r²SCAN predicts that cubic TiMo [Pm-3m] has a volume of the conventional unit cell of 31.36 Å³, a number of formula units Z of 1 and a volume per atom of 15.68 Å³.

r²SCAN+SOC gives Ca2LaInN [P4/mmm] a volume of the conventional unit cell of 125.4 Å³ and a number of atoms in the cell of 5.

r²SCAN+U predicts that Mn2VO6 [P21/c] has a volume of the conventional unit cell (Z = 2) of 170.3 Å³.

CHGNet 0.3.0 (machine-learned potential) gives B2 thallium monobromide a volume of the conventional unit cell (2 atoms) of 66.14 Å³.